Crystal; Symmetry; System; Theory; Remark; Result
CrIr3; Pm-3m; at 600 K; r2SCAN meta-GGA; -; "median phonon MFP for thermal transport 12 nm; κ-weighted median phonon speed 2.3 km/s; thermal-conductivity-weighted median phonon lifetime 5.5 ps"
monoclinic Ag2Ga2Te3S; C2, No. 5; -; Boltzmann equation in r2SCAN+rVV10; -; "r2SCAN BTE coherent share of κ_lat at 300 K 11.99 %; highest-to-lowest directional ratio of lattice thermal conductivity κl at 300 K obtained by solving the BTE with r2SCAN force constants 1.37; 300 K lattice thermal conductivity (LTC) in the lowest-κ direction from r2SCAN Boltzmann transport calculations 0.62 W/m·K; mean phonon Γ/ω at 300 K (r2SCAN BTE) 4.07 %; κl,avg (300 K, phonon BTE, r2SCAN) 0.76 W/m·K"
monoclinic ZrO2; P21/c; Y on Zr's site; HSE06 hybrid DFT; -; "net spin magnetic moment ms at defect charge 0 1 μB; net spin magnetic moment ms at defect charge -1 0 μB"
Fm-3m Xe(110) on Cmcm KCuO2(110); -; -; r2SCAN+rVV10; -; "work of separation 0.144 J m-2; shortest film–substrate distance 3.62 Å; dipole-induced potential shift at the interface 0.207 eV"
NiSi/Si (110) interface, with interfacial C; -; -; r2SCAN with HSE06 band edges; this method failed its lab check; "electron injection barrier 0.51 eV; hole injection barrier 0.61 eV"
Ta2CoRu5; I4/mmm; at 1.5 GPa; DFT (PBEsol); -; electronic density of states near the Fermi level (within about 0.2 eV) 1.084 states/eV per atom
substitutional La at the SiO2/Si(111) interface, Si site, abrupt interface model; -; 1.95×10¹⁴ per cm²; r2SCAN meta-GGA; "energies inside the insulator are largely the cost of charging the slab; a lone dopant may differ; an idealized interface; this method failed its lab check"; relative energy (O site in bulk-like SiO2 vs. main interface site) 2.83 eV
monoclinic CdHg5Se2Te4; Cm, No. 8; -; DFT (PBEsol); -; K0 44 GPa
tetragonal ZnHfN2; I-42d, No. 122; +2.4% biaxial strain in the (001) plane, other dimensions held; DFT (PBEsol); -; "lowest ω_opt(Γ) (< 0 if imaginary) 134.7 cm-1; direction-averaged optical dielectric constant 6.861; n∞ (orientational average) 2.619; extraordinary minus ordinary refractive index 0.037"
triclinic Sr2RhIrO8; P-1, No. 2; -; r2SCAN meta-GGA; -; "C11 74.6 GPa; C12 48.4 GPa; C13 49.3 GPa; C22 211 GPa; C23 50.9 GPa; C33 127 GPa"
monoclinic NaHP2O6; C2/c, No. 15; -; r2SCAN shifted to the HSE06 gap; -; "direct optical absorption onset E_onset at 1 μm⁻¹ 7.92 eV; calculated blueshift of the absorption onset from the bandgap 0.56 eV; direct optical absorption onset E_onset at 10 μm⁻¹ 9.27 eV; coefficient of direct absorption for 589 nm light 0.00 per μm; maximum theoretical PV efficiency for a 0.5-micrometer-thick absorber (direct absorption only) 0.0 %"
RbCdZrF7; Cmcm; -; r2SCAN meta-GGA; -; "me* (DOS) 0.63 m_0; effective DOS Nc (T = 300 K) 1.2e+19 per cm³; gap to the next-higher conduction band 0.57 eV; hole effective mass mp* 22 m_0; hole DOS effective mass 18 m_0; NV (300 K) 1.9e+21 per cm³"
orthorhombic CuVO3; Cmcm, No. 63; -; r2SCAN+D3(BJ)-ATM; -; atomic volume 13.7 A^3/atom
trigonal Ba2SrS3; P-3m1, No. 164; (10-10) facet, 15.2 Å film; AM05; -; surface electron affinity χ 1.55 eV
rhombohedral Rb2AuCl; R-3m, No. 166; (10-10) facet, 6.8 Å film; HSE06 hybrid DFT; -; surface energy per unit area 0.25 J m-2
Ca2In3Ga; P3m1; -; r2SCAN meta-GGA; -; E_form -0.57 eV atom⁻¹
1L-HfS2/1L-BiOI; -; -; r2SCAN+rVV10 with HSE06 band edges; this method failed a lab check: barrier for holes; valence-band offset (bottom layer minus the top layer) 0.0762 eV
monoclinic Ta2SnO6; C2/c, No. 15; Ge atom occupying a Sn lattice site (Ge(Sn)), 1 in 4; HSE06 hybrid DFT; -; "calculated widest gap in the density of states around EF 3.212 eV; calculated ε(lowest unoccupied) − ε(highest occupied) 3.212 eV"
monoclinic Cs3KCu2P2; Pm, No. 6; -; r2SCAN+rVV10 shifted to the HSE06 gap; -; "calculated blueshift of the absorption onset from the bandgap 0.20 eV; direct optical absorption onset E_onset at 10 μm⁻¹ 2.35 eV; coefficient of direct absorption for 589 nm light 3.0 per μm; maximum theoretical PV efficiency for a 0.5-micrometer-thick absorber (direct absorption only) 24.0 %"
Ir (111)/Li3PO4 (110) stack; -; -; r2SCAN+rVV10; -; interlayer distance at the interface 2.31 Å
amorphous La2Si2O7; -; Zr atom occupying a La site (Zr(La)), mean over sites; HSE06 hybrid DFT; "this method failed its lab check; a learned potential made the glass"; "ε(+/0) − Ev 4.86 eV; Ec − ε(+/0) 0.98 eV; ε(0/−) − Ev 4.90 eV; Ec − ε(0/−) 0.93 eV; ε(+/−) − Ev 4.88 eV; Ec − ε(+/−) 0.95 eV"
hexagonal Ba4Nb2O9; P63/m, No. 176; -; DFT (PBEsol); -; atomic volume 17.5 A^3/atom
rhombohedral Sr3CdRhO6; R-3c, No. 167; -; r2SCAN meta-GGA; -; "minimum rhodium–oxygen bond distance d_min 2.02 Å; minimum cadmium–oxygen bond distance d_min 2.33 Å; minimum strontium–oxygen bond distance d_min 2.54 Å"
Hg3CdS4; Pmn21; N on S's site, site 2a at 0 0.83 0.13; r2SCAN+rVV10 with HSE06 band edges; -; "number of unpaired electrons per defect of charge +3 2; number of unpaired electrons per defect of charge -1 0.00"
hexagonal IrZnIn2; P63/mmc, No. 194; -; r2SCAN meta-GGA; -; "ε2 at 0.5 eV excluding the intraband (Drude) term 12; ε2 at 0.75 eV excluding the intraband (Drude) term 14; ε2 at 1 eV excluding the intraband (Drude) term 15; ε2 at 1.25 eV excluding the intraband (Drude) term 14; ε2 at 1.5 eV excluding the intraband (Drude) term 11; ε2 at 2 eV excluding the intraband (Drude) term 15"
monoclinic As2Te3; -; -; DFT (PBE); -; "rigidity modulus μ of the isotropic aggregate 11.0 GPa; polycrystalline Young's modulus E 26.4 GPa; isotropic Poisson's ratio 0.195; elastic modulus C11 14.2 GPa; elastic modulus C12 4.5 GPa; elastic modulus C13 1.5 GPa"
trigonal TaTi2SiC4; P3m1, No. 156; -; HSE06 hybrid DFT; -; electronic density of states near the Fermi level (within about 0.2 eV) 0.204 states/eV per atom
monoclinic CoNi2Si3P6; C2, No. 5; -; PBEsol+DMFT; -; "max. long-lived d moment (PM state) 0.352 μB; largest unscreened (instantaneous) d-shell local moment 1.432 μB; quasi-particle mass in units of the bare band mass 1.352"
rhombohedral BaLa2Pt; R3m, No. 160; -; DFT (PBEsol); -; lowest ω_opt(Γ) (< 0 if imaginary) 28.42 cm-1
orthorhombic Zr2TiIr2; Immm, No. 71; -; r2SCAN meta-GGA; -; Fermi-level density of states 0.92 per eV per atom
amorphous Al-Mg-Hf-O (cation ratio Al:Mg:Hf = 70:24:6); -; -; r2SCAN+rVV10; a learned potential made the glass; "Cahill-Pohl minimum thermal conductivity at 300 K 1.3 W/m·K; Cahill–Pohl κ_min(T → ∞) 1.7 W/m·K; P-wave velocity VP 7.04 km/s; transverse sound velocity 3.85 km/s"
orthorhombic YMnSb3; Pbcm, No. 57; -; r2SCAN meta-GGA; -; "magnetisation μ0M 0.30 T; P(EF) 0.0 %"